Computed values

Q: What does PBEsol give for calcium peroxide (CaO$_2$) [I4/mmm]?
A: The cell volume is 71.22 Å³ and the number of atoms in the cell is 6.

Q: What does MACE-MPA-0 (machine-learned potential) give for nickel germanide (NiGe) [F-43m]?
A: The volume of the unit cell is 154.6 Å³, the number of formula units Z is 4 and the volume per atom is 19.33 Å³.